Computed values

r2SCAN meta-GGA predicts that Bi2PdO4 (space group P4/ncc) has an energy offset between the first and second valence bands of 0.00 eV.
HSE06 hybrid DFT predicts that F on Se's site in HgCd3Se4 (space group Pmn21) (site 4b at 0.25 0.67 0.63) has a (0/+) charge transition level above the VBM of 1.14 eV and a donor ionization energy (0/+) of 0.00 eV.
r²SCAN+rVV10 gives ordered CsBr₀.₈Cl₀.₂ (space group No. 71) a constant-volume specific heat capacity at 298 K of 0.242 kJ/(kg K).
r²SCAN+rVV10 gives C₄H₁₄Li₂O₁₂P₄ (space group No. 15) a band gap pressure coefficient of 57.4 meV/GPa, a calculated slope of Eg versus the natural logarithm of volume of -1.17 eV, a calculated V(∂Eg^dir/∂V) of -1.56 eV and a K of 20.4 GPa.
HSE06+D3 gives TeSe2 (space group C2) a calculated direct band gap of 1.805 eV.
r2SCAN meta-GGA predicts that Fe2Pd3Pt3 (space group Pmmm) has a total DOS at the Fermi energy calculated with SOC of 0.67 per eV per atom.
r2SCAN meta-GGA gives BaCo₂N₂ (space group No. 140) a shear modulus of 30.2 GPa, a tensile modulus of 81.4 GPa, a Poisson's ratio of 0.35, a ρ of 5.73 g/cm³ and a K of 76.4 GPa.
r2SCAN meta-GGA gives ordered Mg₀.₉₃₇₅Zn₀.₀₆₂₅O (space group No. 123) (at a temperature of 600 K) a frequency ω at which the normalized cumulative κL of 100 nm grains reaches 50% of 218 cm⁻¹ and a frequency ω at which the normalized cumulative κL of 100 nm grains reaches 90% of 455 cm⁻¹.